Calculated properties

Ba2SnO4 in Pbam, on the lattice of Ba2PtO4; HSE06; lowest optical phonon at the zone centre (negative if imaginary): 67.36 cm⁻¹
AgCa<sub>2</sub>Cu<sub>2</sub>Pd<sub>5</sub> in P4/mbm, tetragonal; r2SCAN; states at the Fermi level per eV per atom of its element (Ca 3d): 0.12; states at the Fermi level per eV per atom of its element (Pd 4d): 0.16; states at the Fermi level per eV per atom of its element (Cu 3d): 0.067; states at the Fermi level per eV per atom of its element (Ag 4d): 0.031
Ba5Sb4 in Cmce; r²SCAN+rVV10; highest mode slope: 4.4 cm-1/GPa; highest mode Gruneisen parameter: 0.90; least Gruneisen parameter of modes from 50 cm-1: 0.2; bulk modulus: 31 GPa
Cs<sub>2</sub>I<sub>6</sub>InSb in R-3, rhombohedral; r²SCAN+rVV10; states at the Fermi level: 0.004 per eV per atom
Ba<sub>2</sub>BiPZn in P2<sub>1</sub>/m, monoclinic, T/K = 300; r²SCAN+rVV10; cubic forces at classical thermal displacements percent of harmonic: 22; four phonon percent of heat carrying phonons scattering: 11; tunnelling percent of conductivity: 4
C<sub>2</sub>S<sub>2</sub>YZr<sub>3</sub>(11-20) surface in P3m1, trigonal, 6.9 Å slab; r2SCAN; mean distance to the nearest neighbour: 2.318 Å; distance between the film's outermost nuclei: 5.707 Å; shortest distance between two atoms: 2.152 Å
CrRh<sub>2</sub>Si in I4/mmm, tetragonal; r2SCAN; colour CIELAB (L*): 83; colour CIELAB (a*): -3; colour CIELAB (b*): 2; colour CIELAB (C*): 4
In<sub>2</sub>Mg<sub>3</sub>Sn<sub>6</sub> in P-1, triclinic; r2SCAN; states at the Fermi level per eV per atom of its element (In 5s): 0.15; states at the Fermi level per eV per atom of its element (In 5p): 0.34; states at the Fermi level per eV per atom of its element (Sn 5s): 0.085; states at the Fermi level per eV per atom of its element (Sn 5p): 0.43
B<sub>2</sub>BaLaO<sub>6</sub> in R-3, rhombohedral; r2SCAN; net moment: 0.1 μB per atom
BaGe<sub>6</sub>Pt<sub>2</sub>Sr in Amm2, orthorhombic, -1.5% strain along [001], no Poisson relaxation; PBEsol; lowest optical phonon at the zone centre (negative if imaginary): 82.95 cm⁻¹
Ge<sub>14</sub>PdSi<sub>17</sub> in Pm, monoclinic; r2SCAN; mean Bader charge (Pd): -0.79 e; mean Bader charge (Ge): -0.18 e; mean Bader charge (Si): 0.20 e
Al<sub>3</sub>Hf<sub>2</sub>Mn in R-3m, rhombohedral; r2SCAN; bulk modulus: 121 GPa
OSc<sub>3</sub>Y in P2<sub>1</sub>/c, monoclinic; r2SCAN; net moment: 0.0 μB per atom
MnO<sub>5</sub>V<sub>2</sub> in Cmcm, orthorhombic; r²SCAN+U; shear modulus: 30 GPa; Young's modulus: 83 GPa
CoO<sub>6</sub>SbSr<sub>2</sub> in P2<sub>1</sub>/c, monoclinic; r²SCAN+U; mean Bader basin volume (Sr): 15.6 Å³; mean Bader basin volume (Co): 7.5 Å³; mean Bader basin volume (Sb): 8.6 Å³; mean Bader basin volume (O): 12.7 Å³
AgC4N3 in Ima2; r²SCAN+rVV10; hole density of states mass: 6.2 m_e; effective density of valence states at 300 K: 3.9e+20 per cm³; distance to the next valence band: 0.01 eV
Al<sub>4</sub>NP<sub>2</sub>Sb in Pmm2, orthorhombic; PET-MAD-S 1.6 (machine-learned potential) (remark: without LO-TO splitting); top optical phonon: 522 cm⁻¹
Ag<sub>7</sub>Mg<sub>2</sub>Sn<sub>2</sub> in C2/m, monoclinic; r2SCAN; interband ε2 (3 eV): 9.5; interband ε2 (5 eV): 3.1
Na<sub>3</sub>Np<sub>2</sub>S<sub>6</sub>Y in C2/m, monoclinic; r2SCAN; mean Bader basin volume (Na): 9.5 Å³; mean Bader basin volume (Y): 14.6 Å³; mean Bader basin volume (Np): 20.9 Å³; mean Bader basin volume (S): 33.1 Å³
InKP in C2/m, monoclinic; r²SCAN+rVV10 shifted to the HSE06 gap; refractive index at 589 nm (nearly perpendicular to the ab plane): 3.01; refractive index at 589 nm (along b): 3.52; refractive index at 589 nm (at 3° from a): 3.60
CrMn<sub>2</sub>Ni in Fm-3m, cubic, biaxially strained by +2.4% in the (001) plane; PET-OMat-S (machine-learned potential); volume: 12 Å³ per atom
GeIn<sub>2</sub>N<sub>4</sub>Zn in I-42m, tetragonal; HSE06; volume: 13 Å³ per atom
CeMgN<sub>3</sub>Tc in P2<sub>1</sub>/m, monoclinic; r2SCAN; hole mass (along b): 1.0 m_e; hole mass (at 19° from c): 4.0 m_e; hole mass (at 19° from the normal to the bc plane): 6.2 m_e
S<sub>2</sub>Sb<sub>2</sub>Te in R3m, rhombohedral; r²SCAN and r²SCAN+rVV10; electronic permittivity: 20.6; ionic permittivity: 197; refractive index: 4.54; birefringence: 1.392; reflectance below the gap: 0.408; electronic polarisability: 27.8 Å³ per formula unit
CoF<sub>6</sub>K<sub>2</sub>Li in Immm, orthorhombic; r²SCAN+U shifted to the HSE06 gap; refractive index at long wavelengths: 1.52; electronic permittivity: 2.30; refractive index at 589 nm: 1.53; Abbe number: 38; onset of direct absorption at 1 per μm: 4.28 eV; computed onset above band gap: 0.25 eV
w-boron nitride in P6<sub>3</sub>mc, hexagonal, [1-100]–[11-20] shear strain: +1.12%; non-SCC DFTB (tight binding); lowest optical phonon at the zone centre (negative if imaginary): 461.5 cm⁻¹
In<sub>2</sub>Pd in Fddd, orthorhombic; r2SCAN; electrons per atom (filled shells, Pd 4d): 9.3; band centre from the Fermi level (filled shells, Pd 4d): -3.48 eV; electrons per atom (filled shells, In 5s): 1.2; band centre from the Fermi level (filled shells, In 5s): -5.31 eV; electrons per atom (filled shells, In 5p): 1.9; band centre from the Fermi level (filled shells, In 5p): -3.57 eV
InTe<sub>5</sub> in Cm, monoclinic; r²SCAN+rVV10; elastic constant (C46): 1.0 GPa
C<sub>6</sub>H<sub>10</sub>Cl<sub>2</sub>N<sub>2</sub>O in P-1, triclinic; r²SCAN+rVV10; electron density of states mass: 6.1 m_e; effective density of conduction states at 300 K: 3.8e+20 per cm³; distance to the next conduction band: 0.18 eV; hole mass: 2.8 m_e; hole density of states mass: 2.8 m_e; effective density of valence states at 300 K: 1.2e+20 per cm³
La4Sb2TeS in Imma; r²SCAN+rVV10; states at the Fermi level: 0.41 per eV per atom
Al<sub>2</sub>SbSc<sub>5</sub> in I4/mcm, tetragonal; r2SCAN; computed band gap: 0.0 eV
O<sub>6</sub>Sn<sub>2</sub>Ti in P4<sub>2</sub>/mnm, tetragonal, p-type carriers; HSE06 + spin-orbit coupling; highest power factor over relaxation time (300 K): 4.9 ×10¹⁰ W/(m K² s); highest power factor over relaxation time (600 K): 12 ×10¹⁰ W/(m K² s); highest power factor over relaxation time (900 K): 20 ×10¹⁰ W/(m K² s)